First-principles data

Crystal, Space group, Functional, Result
TiPd4Zn2Sn, P4/mmm, r²SCAN, unit cell volume 122.7 Å³; number of atoms in the cell 8; volume per atom 15.34 Å³
Y4MgIn2, R-3m, r²SCAN, "unit cell volume (hexagonal axes, Z = 3) 607.1 Å³; volume per atom 28.91 Å³"
Eu4SeS3, Pm-3m, GGA-PBEsol, unit cell volume 193.2 Å³; number of atoms in the cell 8
HfPd2Au, I4/mmm, HSE, unit cell volume 132.0 Å³; number of formula units Z 2; volume per atom 16.50 Å³
IrPdZnGa, F-43m, r²SCAN+rVV10, unit cell volume 219.5 Å³; number of atoms in the cell 16; volume per atom 13.72 Å³
TaO, R-3m, AM05, unit cell volume (hexagonal axes) 65.02 Å³; number of atoms in the cell 6
RbK2YF6, P21/c, r²SCAN, unit cell volume (Z = 2) 390.0 Å³
Cu2WO4, Pbcn, r²SCAN, unit cell volume 353.9 Å³; number of atoms in the cell 28
NdPtSi, I41md, r²SCAN, unit cell volume 255.8 Å³; number of atoms in the cell 12; volume per atom 21.32 Å³
B2 NiMn, Pm-3m, r²SCAN, unit cell volume 24.88 Å³; number of atoms in the cell 2; volume per atom 12.44 Å³
Pb4SnS4Se, Cm, HSE, unit cell volume 537.0 Å³; number of atoms in the cell 20
Ga4SbP3, P63mc, GGA-PBEsol, unit cell volume 351.5 Å³; number of formula units Z 2
Na3VMn6Ga2As8, P-3m1, r²SCAN, unit cell volume (20 atoms) 410.0 Å³
Pd4SiP, Pnma, r²SCAN, unit cell volume 343.4 Å³; number of formula units Z 4
Fr2UCl6, P-3m1, r²SCAN+U, unit cell volume 312.0 Å³; number of formula units Z 1
Cs4N6BrCl, Cmmm, GGA-PBEsol, unit cell volume 624.3 Å³; number of atoms in the cell 24
Ca3Co4Ga2, C2/m, r²SCAN, unit cell volume 339.8 Å³; number of formula units Z 2; volume per atom 18.88 Å³
KBiSe2, R-3m, RPBE, "unit cell volume (hexagonal axes, Z = 3) 394.3 Å³"
NaSnP, P63mc, GGA-PBE, unit cell volume 161.2 Å³; number of atoms in the cell 6
Ca2TeF2, P-3m1, r²SCAN, unit cell volume 104.3 Å³; number of atoms in the cell 5; volume per atom 20.86 Å³
YAg4Si2, Cmmm, r²SCAN, unit cell volume 253.1 Å³; number of atoms in the cell 14
MgHgZn3Se5, R3m, MACE-MPA-0 (machine-learned potential), "unit cell volume (hexagonal axes, 30 atoms) 773.5 Å³"
FeCo2Zn, Fm-3m, MACE-MPA-0 (machine-learned potential), unit cell volume (Z = 4) 189.5 Å³; volume per atom 11.84 Å³
NbAgNi4, F-43m, LDA, unit cell volume 285.4 Å³; number of formula units Z 4
Al4S4TeSe, Cm, r²SCAN+D3(BJ), unit cell volume 451.2 Å³; number of formula units Z 2
MoRh, P4/mmm, vdW-DF2, unit cell volume (Z = 1) 31.69 Å³; volume per atom 15.84 Å³
CsCuHgSnS4, C2, r²SCAN+rVV10, unit cell volume (Z = 2) 452.5 Å³
ScHf5N6, R-3m, r²SCAN, unit cell volume (hexagonal axes) 416.5 Å³; number of formula units Z 3
B1 HfC, -, RPBE, unit cell volume (Z = 4) 102.0 Å³; volume per atom 12.75 Å³
Cr2SiO4, Fddd, r²SCAN, unit cell volume (56 atoms) 609.8 Å³
AgSrCO3F, P-6m2, LDA, unit cell volume (Z = 1) 98.01 Å³
VAs, I41md, HSE, unit cell volume 115.9 Å³; number of atoms in the cell 8; volume per atom 14.49 Å³